MgSeO4 (space group Cmcm) by r²SCAN -> centroid of the Mg-projected phonon DOS 297 1/cm, centroid of the Se-projected phonon DOS 348 1/cm, centroid of the O-projected phonon DOS 475 1/cm
barium strontium fluoride Ba2SrF6 (space group Immm) by r²SCAN -> centroid of the Ba-projected phonon DOS 112 1/cm, centroid of the Sr-projected phonon DOS 137 1/cm, centroid of the F-projected phonon DOS 227 1/cm